Simulation summary

Task: estimate the r2SCAN+rVV10 result for C11H10O2 [P-1].
Answer: electron mass (at 2° from b) 4.2 m_e and electron mass (at 12° from a) 30 m_e

Task: estimate the r2SCAN+rVV10 result for amorphous Zn$_{0.62}$Ga$_{0.17}$Si$_{0.12}$In$_{0.09}$O$_{1.25}$ (remark: a learned potential made the glass).
Answer: density 5.25 g/cm³

Task: estimate the r2SCAN with HSE06 band edges result for a Ge-on-P substitution in marcasite-type RuP$_2$.
Answer: unpaired electrons (charge 0) 1 and unpaired electrons (charge -1) 0.00

Task: estimate the DFT (LDA) result for CaNaSCl [R3m].
Answer: volume 22.6 Å³ per atom

Task: estimate the r2SCAN+rVV10 result for GaAlS$_2$Se [Cm].
Answer: hole mass (harmonic mean over directions) 1.012 m_e

Task: estimate the r2SCAN+rVV10 result for Pt$_2$Se [Cmcm].
Answer: density 13.84 g/cm³, energy above competing phases 183 meV/atom, cohesive energy 5.07 eV/atom and states at Fermi level 0.78 per eV per atom

Task: estimate the DFT-r2SCAN result for Ru-1212 (Sr$_2$GdCu$_2$RuO$_8$) [P4/mbm].
Answer: rms displacement at 298 K (Sr, c) 0.088 Å, rms displacement at 298 K (Sr, perpendicular to c) 0.089 Å, rms displacement at 298 K (Gd, c) 0.070 Å, rms displacement at 298 K (Gd, perpendicular to c) 0.063 Å, rms displacement at 298 K (Cu, c) 0.081 Å and rms displacement at 298 K (Cu, perpendicular to c) 0.056 Å

Task: estimate the DFT-r2SCAN result for Cu$_2$CdSn$_3$S$_8$ [R-3m].
Answer: energy above hull 0.0 meV/atom, cohesive energy 3.54 eV/atom, density 4.61 g/cm³ and formation energy with spin-orbit coupling -0.517 eV/atom

Q: What does DFT-r2SCAN give for Sc$_4$RuPt$_3$ [P4/mmm]?
A: The states at the Fermi level per eV per atom of its element (Sc 3d) is 0.37, the states at the Fermi level per eV per atom of its element (Ru 4d) is 0.32 and the states at the Fermi level per eV per atom of its element (Pt 5d) is 0.29.

Task: estimate the DFT-r2SCAN result for CaGeF$_6$ [Fm-3m].
Answer: energy above hull 7 meV/atom, cohesive energy 4.70 eV/atom and density 2.85 g/cm³

Task: estimate the r2SCAN+rVV10 result for Ba$_3$InBi [C2/m].
Answer: electrons per atom (filled shells, Ba 5p) 6.0, band centre from the Fermi level (filled shells, Ba 5p) -14.26 eV, electrons per atom (filled shells, In 5s) 1.5, band centre from the Fermi level (filled shells, In 5s) -4.82 eV, electrons per atom (filled shells, In 5p) 3.1 and band centre from the Fermi level (filled shells, In 5p) -0.81 eV

Task: estimate the r2SCAN with HSE06 band edges result for a N self-interstitial in Zn$_3$WN$_4$ [Pmn2$_1$] (remark: further charges may be stable).
Answer: transition level above valence band (0/-1) 2.53 eV, transition level below conduction band (0/-1) 1.31 eV and transition level above valence band (-1/-3) 3.75 eV